Simulation summary

HSE06 + SOC gives electrons in CaAu₂SnSe₄ in I222 a maximum PF/τ at room temperature with a Seebeck coefficient of at least 100 μV/K in magnitude of 3.3 ×10¹⁰ W/(m K² s) and a maximum PF/τ at 600 K with a Seebeck coefficient of at least 100 μV/K in magnitude of 12 ×10¹⁰ W/(m K² s).

r2SCAN+U gives KNiGa₂(PO₄)₃·2H₂O in C2/c (at 300 K) a cubic anharmonic force as a percentage of the harmonic force at classical thermal displacements of 14 and a percent of lattice heat conduction due to interband phonon tunneling of 37.

hybrid DFT (HSE06) predicts that BeAl2Te3Se in P1 (-3% uniaxial strain along [100]) has a theoretical Eg of 2.38 eV.

PET-MAD-S 1.6 (machine-learned potential) predicts that L12 VRh₃ (+1.2% uniaxial strain along [001]) has an E_strain of 1.721 meV/atom and a uniaxial stress σ (positive in tension) of 3.381 GPa.

hybrid DFT (HSE06) predicts that Pd₃Se₄ in C2/m (-0.5% uniaxial strain along [100]) has a theoretical Eg of 0.00 eV.

DFT (r2SCAN) predicts that Li4SrBi2 in R-3m has a cV(298 K) of 0.298 J/(g K).

DFT (r2SCAN) gives La5Pd2Bi in I4/mcm a free-carrier plasma frequency of 2.03 eV, a root-mean-square Fermi velocity of 2.26 ×10⁵ m/s, a product of resistivity and mean free path of 29.4 ×10⁻¹⁶ Ω m², a minimum plasma frequency of 1.74 eV, a maximum plasma energy ħω_p of 2.16 eV and a best-axis ρλ of 26.4 ×10⁻¹⁶ Ω m².

r2SCAN+D3(BJ) predicts that TaTi2S2Se4 in Cm has a density of states within about 0.2 eV of the Fermi energy of 0.424 states/eV per atom, a Hill-averaged shear modulus GH of 29.42 GPa, an E_Hill of 71.14 GPa and a Poisson's ratio (Voigt–Reuss–Hill average) of 0.209.